DFT results

Compound  Space group  Case  Theory  Strain energy [meV/atom]  Uniaxial tensile stress (negative in compression) [GPa]
GeSbSe₃  R-3  +0.5% uniaxial strain along [1-100]  PET-OMat-S+D3(BJ) (machine-learned potential)  0.112  0.269